Calculated properties

| Formula | Symmetry | Theory | Width of the energy range where the principal components of Re ε differ in sign [eV] | avg. Im ε$_{inter}$ for λ from 800 to 2500 nm |
|---|---|---|---|---|
| Y$_2$IrPd$_3$In$_2$ | No. 156 | r²SCAN | 0.00 | 39 |
| VMo$_5$Rh$_6$ | No. 71 | r²SCAN | 0.00 | 38 |
| Y$_2$PdGa$_2$ | No. 127 | r²SCAN | 0.00 | 32 |
| Nb$_6$ZnIn | No. 65 | r²SCAN | 0.00 | 46 |
| Ca$_2$Ag$_2$Au$_3$ | No. 12 | r²SCAN | 0.00 | 37 |
| Ba$_4$PI$_2$Br | No. 10 | r2SCAN+rVV10 | 0.00 | 5.4 |
| CuMnSe$_2$ | No. 115 | r²SCAN | 0.00 | 5.6 |
| MgPd$_6$In$_5$ | No. 65 | r²SCAN | 0.00 | 6.2 |
| La12AgAl3 | P4/mmm | r²SCAN | 0.00 | 48 |
| La2MgGaN | P4/mmm | r²SCAN | 0.00 | 25 |
| AgTe$_2$Se$_3$ | No. 71 | r2SCAN+rVV10 | 0.00 | 58 |
| Y$_2$PdSn | No. 11 | r²SCAN | 0.00 | 30 |
| Hf$_5$TaRh$_4$ | No. 123 | r²SCAN | 0.00 | 42 |
| Ni5RuGa6 | Cmmm | r²SCAN | 0.00 | 30 |
| AgAl$_5$ | No. 164 | r²SCAN | 0.00 | 89 |
| Hf$_5$Rh$_4$Zn | No. 123 | r²SCAN | 0.00 | 32 |